Computed values

We ran DFT (PBEsol) on wurtzite lithium bromide (#186) and found that its unit-cell volume (4 atoms) is 99.68 Å³ and its volume per atom is 24.92 Å³.

When V2Sn2S3Se5 (Cm) is calculated with r2SCAN+D3(BJ) (remark: doubtful), the unit-cell volume is 534.1 Å³ and the number of formula units Z is 2.

We ran DFT (PBEsol) on Fe₂Ru₃Ni₃ (#47) and found that its unit-cell volume (8 atoms) is 93.93 Å³.

When Ca₈BiSbTe₄Br₂ (#21) is calculated with r2SCAN meta-GGA, the unit-cell volume (32 atoms) is 1028 Å³.

When Ag₂GeTe₂ (#164) is calculated with DFT (PBE), the unit-cell volume is 129.0 Å³, the number of atoms in the cell is 5 and the volume per atom is 25.81 Å³.

When CdPbTe₂ (#115) is calculated with DFT (PBE), the unit-cell volume is 169.8 Å³ and the number of atoms in the cell is 4.

We ran r2SCAN meta-GGA on Zr₂CdIn₃ (#65) and found that its unit-cell volume is 262.0 Å³, its number of formula units Z is 2 and its volume per atom is 21.83 Å³.

When IrGe (#62) is calculated with BEEF-vdW, the unit-cell volume is 129.7 Å³ and the number of atoms in the cell is 8.